First-principles data

Compound  Symmetry  Case  Functional  Remark  Result
Sc3ZrNi2  P4/mmm  on the lattice of Sc3ZrPd2  WC  -  density of states within about 0.2 eV of the Fermi level 1.137 states/eV per atom
ZnO  -  Cl–Cu complex (Cl_{O}–Cu_{Zn})  HSE  shallow levels aren't counted  highest stable charge 1 e; lowest stable charge 0 e